Computed values

Nd-Co-Ga compound Nd2Co15Ga2 (#166) by r2SCAN => number of 4p electrons per gallium atom in filled states 2.6, EF-referenced center of mass of the occupied Ga 4p partial DOS -4.39 eV
barium lanthanum yttrium selenide Ba3La3YSe8 (#166) by r²SCAN+rVV10 => number of 4p electrons per selenium atom in filled states 4.9, EF-referenced center of mass of the occupied Se 4p partial DOS -3.84 eV
Ca8PdN4 (F-43m) by r2SCAN => number of 4d electrons per palladium atom in filled states 9.8, occupied Pd 4d band center relative to the valence band maximum -3.31 eV, number of 2p electrons per nitrogen atom in filled states 4.9, occupied N 2p band center relative to the valence band maximum -2.14 eV
Li3MnSbO6 (#5) by r²SCAN+U => number of 2p electrons per oxygen atom in filled states 5.1, occupied O 2p band center relative to the valence band maximum -2.11 eV
gold tin antimonide Au4SnSb (#1) by r2SCAN => number of 5s electrons per antimony atom in filled states 1.8, EF-referenced center of mass of the occupied Sb 5s partial DOS -9.47 eV, number of 5p electrons per antimony atom in filled states 3.5, EF-referenced center of mass of the occupied Sb 5p partial DOS -3.76 eV
Rh-Pt-Au compound RhPtAu2 (#99) by r2SCAN => number of 4d electrons per rhodium atom in filled states 8.2, EF-referenced center of mass of the occupied Rh 4d partial DOS -2.53 eV, number of 5d electrons per platinum atom in filled states 9.0, EF-referenced center of mass of the occupied Pt 5d partial DOS -3.26 eV, number of 5d electrons per gold atom in filled states 9.7, EF-referenced center of mass of the occupied Au 5d partial DOS -4.25 eV
scandium gallium sulfide Sc6GaS4 (#63) by r2SCAN => number of 3p electrons per sulfur atom in filled states 4.7, EF-referenced center of mass of the occupied S 3p partial DOS -5.55 eV
In-Sn-Bi compound In3SnBi4 (#12) by r²SCAN+rVV10 => number of 5s electrons per indium atom in filled states 1.3, EF-referenced center of mass of the occupied In 5s partial DOS -4.90 eV, number of 5p electrons per indium atom in filled states 1.8, number of 5s electrons per tin atom in filled states 1.6, EF-referenced center of mass of the occupied Sn 5s partial DOS -6.66 eV, number of 5p electrons per tin atom in filled states 2.4
Rb2CuMnCl5 (Cmc21) by r²SCAN+U+rVV10 => number of 3p electrons per chlorine atom in filled states 5.7, occupied Cl 3p band center relative to the valence band maximum -4.07 eV
hafnium zinc antimonide Hf2ZnSb (#11) by r2SCAN => number of 5p electrons per antimony atom in filled states 3.8, EF-referenced center of mass of the occupied Sb 5p partial DOS -4.16 eV
ScFeNi2C (P4/mmm) by r2SCAN => number of 2p electrons per carbon atom in filled states 3.6, EF-referenced center of mass of the occupied C 2p partial DOS -5.35 eV
cerium cadmium vanadium oxide CeCdV2O8 (#119) by r2SCAN => number of 5d electrons per cerium atom in filled states 1.3, occupied Ce 5d band center relative to the valence band maximum -2.79 eV, number of 4f electrons per cerium atom in filled states 0.8, occupied Ce 4f band center relative to the valence band maximum -1.44 eV, number of 4d electrons per cadmium atom in filled states 10, occupied Cd 4d band center relative to the valence band maximum -5.85 eV
AlNSCl3 (#14) by r²SCAN+rVV10 => number of 3p electrons per aluminum atom in filled states 0.9, occupied Al 3p band center relative to the valence band maximum -2.63 eV, number of 2p electrons per nitrogen atom in filled states 3.7, occupied N 2p band center relative to the valence band maximum -4.48 eV, number of 3p electrons per sulfur atom in filled states 3.0, occupied S 3p band center relative to the valence band maximum -3.78 eV
Hf5O2N5 (C2/m) by r2SCAN => number of 5d electrons per hafnium atom in filled states 2.0, EF-referenced center of mass of the occupied Hf 5d partial DOS -5.24 eV, number of 2p electrons per oxygen atom in filled states 4.9, EF-referenced center of mass of the occupied O 2p partial DOS -6.48 eV, number of 2p electrons per nitrogen atom in filled states 4.2, EF-referenced center of mass of the occupied N 2p partial DOS -4.52 eV
HfSnSi2O7 (C2) by r2SCAN => number of 5d electrons per hafnium atom in filled states 1.7, occupied Hf 5d band center relative to the valence band maximum -5.04 eV, number of 5s electrons per tin atom in filled states 1.8, occupied Sn 5s band center relative to the valence band maximum -3.43 eV, number of 5p electrons per tin atom in filled states 0.9, occupied Sn 5p band center relative to the valence band maximum -4.49 eV
Ba-Pd-Pt-Ga compound Ba2PdPt4Ga3 (#115) by r2SCAN => number of 5p electrons per barium atom in filled states 5.9, EF-referenced center of mass of the occupied Ba 5p partial DOS -13.16 eV, number of 4d electrons per palladium atom in filled states 9.4, EF-referenced center of mass of the occupied Pd 4d partial DOS -2.41 eV, number of 5d electrons per platinum atom in filled states 9.1, EF-referenced center of mass of the occupied Pt 5d partial DOS -3.20 eV
hafnium cobalt boride Hf3Co5B2 (#127) by r2SCAN => number of 5d electrons per hafnium atom in filled states 3.1, EF-referenced center of mass of the occupied Hf 5d partial DOS -2.96 eV, number of 3d electrons per cobalt atom in filled states 7.8, EF-referenced center of mass of the occupied Co 3d partial DOS -2.50 eV, number of 2p electrons per boron atom in filled states 2.7, EF-referenced center of mass of the occupied B 2p partial DOS -4.35 eV
Cs3ThBr7 (Cm) by r²SCAN+rVV10 => number of 5p electrons per cesium atom in filled states 6.0, occupied Cs 5p band center relative to the valence band maximum -7.04 eV, number of 6d electrons per thorium atom in filled states 2.1, number of 5f electrons per thorium atom in filled states 0.6, occupied Th 5f band center relative to the valence band maximum -1.37 eV, number of 4p electrons per bromine atom in filled states 5.5
MgNiO3 (Pnma) by r²SCAN+U => number of 3d electrons per nickel atom in filled states 8.0, occupied Ni 3d band center relative to the valence band maximum -3.81 eV, number of 2p electrons per oxygen atom in filled states 5.1, occupied O 2p band center relative to the valence band maximum -2.70 eV
Sc-Ir-Ga compound Sc3Ir2Ga (#123) by r2SCAN => number of 3d electrons per scandium atom in filled states 1.9, EF-referenced center of mass of the occupied Sc 3d partial DOS -2.86 eV, number of 5d electrons per iridium atom in filled states 8.1, EF-referenced center of mass of the occupied Ir 5d partial DOS -3.25 eV, number of 4s electrons per gallium atom in filled states 1.2, EF-referenced center of mass of the occupied Ga 4s partial DOS -6.82 eV
barium tantalum sulfide Ba11Ta6S26 (#1) by r²SCAN+rVV10 => number of 5p electrons per barium atom in filled states 6.0, occupied Ba 5p band center relative to the valence band maximum -12.41 eV, number of 5d electrons per tantalum atom in filled states 3.6, number of 3p electrons per sulfur atom in filled states 4.9, occupied S 3p band center relative to the valence band maximum -2.19 eV
Ti-Ni-Cu compound Ti2Ni3Cu2 (#12) by r2SCAN => number of 3d electrons per titanium atom in filled states 3.0, EF-referenced center of mass of the occupied Ti 3d partial DOS -2.49 eV, number of 3d electrons per nickel atom in filled states 8.9, EF-referenced center of mass of the occupied Ni 3d partial DOS -2.23 eV, number of 3d electrons per copper atom in filled states 9.7, EF-referenced center of mass of the occupied Cu 3d partial DOS -3.54 eV
VWAsP (#31) by r2SCAN => number of 4p electrons per arsenic atom in filled states 3.6, EF-referenced center of mass of the occupied As 4p partial DOS -4.31 eV, number of 3p electrons per phosphorus atom in filled states 3.6, EF-referenced center of mass of the occupied P 3p partial DOS -4.70 eV
tantalum rhodium telluride TaRh2Te6 (#12) by r²SCAN+rVV10 => number of 4d electrons per rhodium atom in filled states 8.3, EF-referenced center of mass of the occupied Rh 4d partial DOS -2.86 eV, number of 5d electrons per tantalum atom in filled states 4.1, EF-referenced center of mass of the occupied Ta 5d partial DOS -2.66 eV, number of 5s electrons per tellurium atom in filled states 1.8, EF-referenced center of mass of the occupied Te 5s partial DOS -11.72 eV